- Ta$_{4}$Mo [C2/m, No. 12]: PBEsol+DMFT coefficient of the T-linear term in the electronic heat capacity 12.235 mJ/(mol K²)